DFT results

[DFT-r2SCAN] Y₂Ru₃Ir [No. 194]: ΔHf = -0.48 eV per atom
[DFT-r2SCAN] Ba7Sc(BO3)6 [R-3]: ΔHf = -3.03 eV per atom
[r2SCAN+rVV10] K₄Ce₃MnSe₈ [No. 166]: ΔHf = -1.77 eV per atom
[revTPSS] HfMgTi₂Bi₂ [No. 107] (remark: doubtful: it includes the strain energy of another functional's geometry): ΔHf = -0.18 eV per atom
[r2SCAN+rVV10] Ba₄AcS₅ [No. 87]: ΔHf = -2.43 eV per atom
[DFT-r2SCAN] CuPt₂ScO₆ [No. 2]: ΔHf = -1.43 eV per atom
[DFT-r2SCAN] Gd₆IrO₁₂ [No. 148]: ΔHf = -3.15 eV per atom
[DFT-r2SCAN] Sc₃Cu [No. 63]: ΔHf = -0.10 eV per atom
[PET-OMat-S (machine-learned potential)] BeAg₂PbSe₄ [No. 82]: ΔHf = -0.30 eV per atom
[DFT-r2SCAN] K3Tl3CoO8 [R-3m]: ΔHf = -1.12 eV per atom
[DFT-HSE06] YPd2CuGa2 [P-3m1] (remark: doubtful: it includes the strain energy of another functional's geometry): ΔHf = -0.77 eV per atom
[DFT-r2SCAN] BaTbSb [I4/mmm]: ΔHf = -1.02 eV per atom
[DFT-PBE] trinickel tetrasulfide [No. 227]: ΔHf = -0.38 eV per atom; vs experimental value: formation enthalpy -301.2 kJ/mol (298 K)
[r2SCAN+D3(BJ)-ATM] Cs₂BiOF₅ [No. 107]: ΔHf = -2.37 eV per atom
[DFT-r2SCAN] blue gold (AuIn₂): ΔHf = -0.31 eV per atom; vs experimental value: formation enthalpy -18 kcal/mol (298.15 K)
[DFT-r2SCAN] gallium(III) oxide [No. 60]: ΔHf = -2.01 eV per atom; vs experimental value: Ga2O3 (C2/m): formation enthalpy -1083.5 kJ/mol (298 K)
[DFT-PBEsol] BaSrSbI [No. 160]: ΔHf = -1.45 eV per atom
[r2SCAN+U] ZrTi₂O₅ [No. 14]: ΔHf = -3.38 eV per atom
[DFT-r2SCAN] CaAl₃AmO₇ [No. 4]: ΔHf = -3.30 eV per atom
[DFT-r2SCAN] Sr₂Pd₄GeSi₃ [No. 115]: ΔHf = -0.72 eV per atom
[r2SCAN+rVV10] Hf₃Te₄S₂ [No. 156]: ΔHf = -1.23 eV per atom
[DFT-r2SCAN] Pd₃InSi₄ [No. 11]: ΔHf = -0.28 eV per atom
[PET-MAD-S 1.6 (machine-learned potential)] Cu2HgSiSe2S2 [Fmm2]: ΔHf = -0.43 eV per atom
[DFT-HSE06] Sc₃Zr [No. 25] (remark: doubtful: it includes the strain energy of another functional's geometry): ΔHf = 0.00 eV per atom